DFT results

Calculations on Sr3Fe2O5Cl2 in #139 with r²SCAN+U yield a vibrational Helmholtz energy A_vib at 50 K of 48 meV atom⁻¹, a vibrational Helmholtz energy A_vib at 100 K of 45 meV atom⁻¹, a vibrational Helmholtz energy A_vib at 200 K of 32 meV atom⁻¹, a vibrational Helmholtz energy A_vib at 298 K of 9 meV atom⁻¹, a vibrational Helmholtz energy A_vib at 600 K of -100 meV atom⁻¹ and a vibrational Helmholtz energy A_vib at 1000 K of -303 meV atom⁻¹.
With r²SCAN+rVV10, we obtain for Sr5As2OS in P4/mmm a vibrational Helmholtz energy A_vib at 50 K of 25 meV atom⁻¹, a vibrational Helmholtz energy A_vib at 100 K of 19 meV atom⁻¹, a vibrational Helmholtz energy A_vib at 200 K of -6 meV atom⁻¹, a vibrational Helmholtz energy A_vib at 298 K of -43 meV atom⁻¹, a vibrational Helmholtz energy A_vib at 600 K of -198 meV atom⁻¹ and a vibrational Helmholtz energy A_vib at 1000 K of -463 meV atom⁻¹.
Calculations on delafossite CuRhO2 with DFT (r2SCAN) yield a vibrational Helmholtz energy A_vib at 50 K of 69 meV atom⁻¹, a vibrational Helmholtz energy A_vib at 100 K of 67 meV atom⁻¹, a vibrational Helmholtz energy A_vib at 200 K of 57 meV atom⁻¹, a vibrational Helmholtz energy A_vib at 298 K of 40 meV atom⁻¹, a vibrational Helmholtz energy A_vib at 600 K of -46 meV atom⁻¹ and a vibrational Helmholtz energy A_vib at 1000 K of -216 meV atom⁻¹.
With r²SCAN+rVV10, we obtain for Sc2SnTe4 in C2/m a vibrational Helmholtz energy A_vib at 50 K of 20 meV atom⁻¹, a vibrational Helmholtz energy A_vib at 100 K of 13 meV atom⁻¹, a vibrational Helmholtz energy A_vib at 200 K of -15 meV atom⁻¹, a vibrational Helmholtz energy A_vib at 298 K of -54 meV atom⁻¹, a vibrational Helmholtz energy A_vib at 600 K of -219 meV atom⁻¹ and a vibrational Helmholtz energy A_vib at 1000 K of -498 meV atom⁻¹.
Calculations on BaSr2S3 in Immm with r²SCAN+rVV10 yield a vibrational Helmholtz energy A_vib at 50 K of 28 meV atom⁻¹, a vibrational Helmholtz energy A_vib at 100 K of 23 meV atom⁻¹, a vibrational Helmholtz energy A_vib at 200 K of 3 meV atom⁻¹, a vibrational Helmholtz energy A_vib at 298 K of -29 meV atom⁻¹, a vibrational Helmholtz energy A_vib at 600 K of -170 meV atom⁻¹ and a vibrational Helmholtz energy A_vib at 1000 K of -416 meV atom⁻¹.
With r²SCAN+rVV10, we obtain for Cs3LaY2S6 in C2/m a vibrational Helmholtz energy A_vib at 50 K of 28 meV atom⁻¹, a vibrational Helmholtz energy A_vib at 100 K of 22 meV atom⁻¹, a vibrational Helmholtz energy A_vib at 200 K of 0.0 meV atom⁻¹, a vibrational Helmholtz energy A_vib at 298 K of -33 meV atom⁻¹, a vibrational Helmholtz energy A_vib at 600 K of -179 meV atom⁻¹ and a vibrational Helmholtz energy A_vib at 1000 K of -431 meV atom⁻¹.
With DFT (r2SCAN), we obtain for Na3Cd2SbO6 in #12 a vibrational Helmholtz energy A_vib at 50 K of 55 meV atom⁻¹, a vibrational Helmholtz energy A_vib at 100 K of 53 meV atom⁻¹, a vibrational Helmholtz energy A_vib at 200 K of 42 meV atom⁻¹, a vibrational Helmholtz energy A_vib at 298 K of 23 meV atom⁻¹, a vibrational Helmholtz energy A_vib at 600 K of -75 meV atom⁻¹ and a vibrational Helmholtz energy A_vib at 1000 K of -262 meV atom⁻¹.
With r²SCAN+rVV10, we obtain for CsCu3S2 in #164 a vibrational Helmholtz energy A_vib at 50 K of 30 meV atom⁻¹, a vibrational Helmholtz energy A_vib at 100 K of 23 meV atom⁻¹, a vibrational Helmholtz energy A_vib at 200 K of -1 meV atom⁻¹, a vibrational Helmholtz energy A_vib at 298 K of -37 meV atom⁻¹, a vibrational Helmholtz energy A_vib at 600 K of -187 meV atom⁻¹ and a vibrational Helmholtz energy A_vib at 1000 K of -446 meV atom⁻¹.
Calculations on Li2MoO3(TeO3) in #14 with DFT (r2SCAN) yield a vibrational Helmholtz energy A_vib at 50 K of 70 meV atom⁻¹, a vibrational Helmholtz energy A_vib at 100 K of 69 meV atom⁻¹, a vibrational Helmholtz energy A_vib at 200 K of 60 meV atom⁻¹, a vibrational Helmholtz energy A_vib at 298 K of 43 meV atom⁻¹, a vibrational Helmholtz energy A_vib at 600 K of -42 meV atom⁻¹ and a vibrational Helmholtz energy A_vib at 1000 K of -209 meV atom⁻¹.
With r²SCAN+rVV10, we obtain for C6H14Cl4N4 in #58 a vibrational Helmholtz energy A_vib at 50 K of 216 meV atom⁻¹, a vibrational Helmholtz energy A_vib at 100 K of 215 meV atom⁻¹, a vibrational Helmholtz energy A_vib at 200 K of 209 meV atom⁻¹, a vibrational Helmholtz energy A_vib at 298 K of 200 meV atom⁻¹, a vibrational Helmholtz energy A_vib at 600 K of 151 meV atom⁻¹ and a vibrational Helmholtz energy A_vib at 1000 K of 50 meV atom⁻¹.
With DFT (r2SCAN), we obtain for Ga2Al2Sb2O9 in #55 a vibrational Helmholtz energy A_vib at 50 K of 74 meV atom⁻¹, a vibrational Helmholtz energy A_vib at 100 K of 73 meV atom⁻¹, a vibrational Helmholtz energy A_vib at 200 K of 64 meV atom⁻¹, a vibrational Helmholtz energy A_vib at 298 K of 50 meV atom⁻¹, a vibrational Helmholtz energy A_vib at 600 K of -30 meV atom⁻¹ and a vibrational Helmholtz energy A_vib at 1000 K of -190 meV atom⁻¹.
Calculations on Mn2VSe4 in C2/m with DFT (r2SCAN) yield a vibrational Helmholtz energy A_vib at 50 K of 27 meV atom⁻¹, a vibrational Helmholtz energy A_vib at 100 K of 23 meV atom⁻¹, a vibrational Helmholtz energy A_vib at 200 K of 2 meV atom⁻¹, a vibrational Helmholtz energy A_vib at 298 K of -30 meV atom⁻¹, a vibrational Helmholtz energy A_vib at 600 K of -172 meV atom⁻¹ and a vibrational Helmholtz energy A_vib at 1000 K of -420 meV atom⁻¹.
Calculations on LaAcO2Te in #107 with DFT (r2SCAN) yield a vibrational Helmholtz energy A_vib at 50 K of 38 meV atom⁻¹, a vibrational Helmholtz energy A_vib at 100 K of 33 meV atom⁻¹, a vibrational Helmholtz energy A_vib at 200 K of 14 meV atom⁻¹, a vibrational Helmholtz energy A_vib at 298 K of -16 meV atom⁻¹, a vibrational Helmholtz energy A_vib at 600 K of -147 meV atom⁻¹ and a vibrational Helmholtz energy A_vib at 1000 K of -379 meV atom⁻¹.
Calculations on SrCaN2 in #12 with DFT (r2SCAN) yield a vibrational Helmholtz energy A_vib at 50 K of 54 meV atom⁻¹, a vibrational Helmholtz energy A_vib at 100 K of 51 meV atom⁻¹, a vibrational Helmholtz energy A_vib at 200 K of 39 meV atom⁻¹, a vibrational Helmholtz energy A_vib at 298 K of 17 meV atom⁻¹, a vibrational Helmholtz energy A_vib at 600 K of -88 meV atom⁻¹ and a vibrational Helmholtz energy A_vib at 1000 K of -284 meV atom⁻¹.
With DFT (r2SCAN), we obtain for ZnIn2O4 in #62 a vibrational Helmholtz energy A_vib at 50 K of 59 meV atom⁻¹, a vibrational Helmholtz energy A_vib at 100 K of 57 meV atom⁻¹, a vibrational Helmholtz energy A_vib at 200 K of 46 meV atom⁻¹, a vibrational Helmholtz energy A_vib at 298 K of 27 meV atom⁻¹, a vibrational Helmholtz energy A_vib at 600 K of -68 meV atom⁻¹ and a vibrational Helmholtz energy A_vib at 1000 K of -251 meV atom⁻¹.
With r²SCAN+U, we obtain for NiCoMnF6 in #102 a vibrational Helmholtz energy A_vib at 50 K of 49 meV atom⁻¹, a vibrational Helmholtz energy A_vib at 100 K of 48 meV atom⁻¹, a vibrational Helmholtz energy A_vib at 200 K of 36 meV atom⁻¹, a vibrational Helmholtz energy A_vib at 298 K of 16 meV atom⁻¹, a vibrational Helmholtz energy A_vib at 600 K of -86 meV atom⁻¹ and a vibrational Helmholtz energy A_vib at 1000 K of -279 meV atom⁻¹.
With r²SCAN+U, we obtain for La2CoAlO6 in #148 a vibrational Helmholtz energy A_vib at 50 K of 67 meV atom⁻¹, a vibrational Helmholtz energy A_vib at 100 K of 65 meV atom⁻¹, a vibrational Helmholtz energy A_vib at 200 K of 57 meV atom⁻¹, a vibrational Helmholtz energy A_vib at 298 K of 41 meV atom⁻¹, a vibrational Helmholtz energy A_vib at 600 K of -43 meV atom⁻¹ and a vibrational Helmholtz energy A_vib at 1000 K of -210 meV atom⁻¹.
Calculations on Y5Ni2Bi in #140 with DFT (r2SCAN) yield a vibrational Helmholtz energy A_vib at 50 K of 19 meV atom⁻¹, a vibrational Helmholtz energy A_vib at 100 K of 12 meV atom⁻¹, a vibrational Helmholtz energy A_vib at 200 K of -15 meV atom⁻¹, a vibrational Helmholtz energy A_vib at 298 K of -55 meV atom⁻¹, a vibrational Helmholtz energy A_vib at 600 K of -220 meV atom⁻¹ and a vibrational Helmholtz energy A_vib at 1000 K of -500 meV atom⁻¹.
With DFT (r2SCAN), we obtain for RbY(SeO3)2 in #62 a vibrational Helmholtz energy A_vib at 50 K of 60 meV atom⁻¹, a vibrational Helmholtz energy A_vib at 100 K of 56 meV atom⁻¹, a vibrational Helmholtz energy A_vib at 200 K of 42 meV atom⁻¹, a vibrational Helmholtz energy A_vib at 298 K of 19 meV atom⁻¹, a vibrational Helmholtz energy A_vib at 600 K of -88 meV atom⁻¹ and a vibrational Helmholtz energy A_vib at 1000 K of -286 meV atom⁻¹.
With DFT (r2SCAN), we obtain for trigonal Li2ZrF6 a vibrational Helmholtz energy A_vib at 50 K of 55 meV atom⁻¹, a vibrational Helmholtz energy A_vib at 100 K of 54 meV atom⁻¹, a vibrational Helmholtz energy A_vib at 200 K of 44 meV atom⁻¹, a vibrational Helmholtz energy A_vib at 298 K of 26 meV atom⁻¹, a vibrational Helmholtz energy A_vib at 600 K of -69 meV atom⁻¹ and a vibrational Helmholtz energy A_vib at 1000 K of -251 meV atom⁻¹.
With DFT (r2SCAN), we obtain for half-Heusler TiRhSb in #216 a vibrational Helmholtz energy A_vib at 50 K of 34 meV atom⁻¹, a vibrational Helmholtz energy A_vib at 100 K of 31 meV atom⁻¹, a vibrational Helmholtz energy A_vib at 200 K of 15 meV atom⁻¹, a vibrational Helmholtz energy A_vib at 298 K of -11 meV atom⁻¹, a vibrational Helmholtz energy A_vib at 600 K of -135 meV atom⁻¹ and a vibrational Helmholtz energy A_vib at 1000 K of -359 meV atom⁻¹.
With r²SCAN+U, we obtain for FeSb2O6 in #136 a vibrational Helmholtz energy A_vib at 50 K of 72 meV atom⁻¹, a vibrational Helmholtz energy A_vib at 100 K of 71 meV atom⁻¹, a vibrational Helmholtz energy A_vib at 200 K of 64 meV atom⁻¹, a vibrational Helmholtz energy A_vib at 298 K of 50 meV atom⁻¹, a vibrational Helmholtz energy A_vib at 600 K of -27 meV atom⁻¹ and a vibrational Helmholtz energy A_vib at 1000 K of -185 meV atom⁻¹.
With DFT (r2SCAN), we obtain for HfTiO4 in #13 a vibrational Helmholtz energy A_vib at 50 K of 72 meV atom⁻¹, a vibrational Helmholtz energy A_vib at 100 K of 71 meV atom⁻¹, a vibrational Helmholtz energy A_vib at 200 K of 64 meV atom⁻¹, a vibrational Helmholtz energy A_vib at 298 K of 49 meV atom⁻¹, a vibrational Helmholtz energy A_vib at 600 K of -29 meV atom⁻¹ and a vibrational Helmholtz energy A_vib at 1000 K of -188 meV atom⁻¹.
With DFT (r2SCAN), we obtain for AgAlCr4Se8 in F-43m a vibrational Helmholtz energy A_vib at 50 K of 33 meV atom⁻¹, a vibrational Helmholtz energy A_vib at 100 K of 30 meV atom⁻¹, a vibrational Helmholtz energy A_vib at 200 K of 12 meV atom⁻¹, a vibrational Helmholtz energy A_vib at 298 K of -16 meV atom⁻¹, a vibrational Helmholtz energy A_vib at 600 K of -145 meV atom⁻¹ and a vibrational Helmholtz energy A_vib at 1000 K of -376 meV atom⁻¹.
With DFT (r2SCAN), we obtain for Al2S3 in R-3c a vibrational Helmholtz energy A_vib at 50 K of 52 meV atom⁻¹, a vibrational Helmholtz energy A_vib at 100 K of 51 meV atom⁻¹, a vibrational Helmholtz energy A_vib at 200 K of 42 meV atom⁻¹, a vibrational Helmholtz energy A_vib at 298 K of 24 meV atom⁻¹, a vibrational Helmholtz energy A_vib at 600 K of -70 meV atom⁻¹ and a vibrational Helmholtz energy A_vib at 1000 K of -252 meV atom⁻¹.
With DFT (r2SCAN), we obtain for CaRh3B2 in #191 a vibrational Helmholtz energy A_vib at 50 K of 51 meV atom⁻¹, a vibrational Helmholtz energy A_vib at 100 K of 49 meV atom⁻¹, a vibrational Helmholtz energy A_vib at 200 K of 37 meV atom⁻¹, a vibrational Helmholtz energy A_vib at 298 K of 16 meV atom⁻¹, a vibrational Helmholtz energy A_vib at 600 K of -87 meV atom⁻¹ and a vibrational Helmholtz energy A_vib at 1000 K of -282 meV atom⁻¹.